Calculated properties

Ru4Al3Ge (space group P4/mmm)
functional: PET-OMat-S (machine-learned potential)
unit cell volume (8 atoms): 109.1 Å³
volume per atom: 13.63 Å³

SnTa2MoS6 (space group P6322)
functional: GGA-PBEsol
cell volume V (20 atoms): 401.8 Å³
volume per atom: 20.09 Å³

CaCuAs (space group P4/nmm, #129)
functional: DFT-LDA
volume of the conventional unit cell (Z = 2): 109.2 Å³

Ba2Ag2HfS5 (space group C2/m, #12)
functional: GGA-PBEsol
cell volume V (20 atoms): 457.6 Å³

Nb2B3 (space group Cmcm, #63)
functional: r2SCAN meta-GGA
volume of the conventional unit cell: 201.6 Å³
number of atoms in the cell: 20

InAlSb2 (space group Pmn2_1, #31)
functional: GGA-PBE
unit-cell volume: 266.8 Å³
number of formula units Z: 2

Ti6HfSiC4 (space group P-6m2, #187)
functional: r2SCAN meta-GGA
volume of the unit cell (12 atoms): 153.9 Å³

Ta3Sb2 (space group R-3m)
functional: r2SCAN meta-GGA
cell volume (hexagonal axes): 636.4 Å³
number of atoms in the cell: 30

ordered CdS0.5Se0.5 (space group P3m1, #156)
functional: PET-OMAD-S+D3(BJ) (machine-learned potential)
cell volume V (4 atoms): 102.4 Å³

In2SiBi2 (space group C2/m, #12)
functional: PET-OMat-S (machine-learned potential)
unit cell volume (20 atoms): 588.6 Å³

SrLaCuH6 (space group P3m1)
functional: r2SCANh
volume of the conventional unit cell (Z = 1): 98.46 Å³

Sr3IrO6 (space group P-31c)
functional: r2SCAN meta-GGA
unit cell volume (20 atoms): 327.6 Å³
volume per atom: 16.38 Å³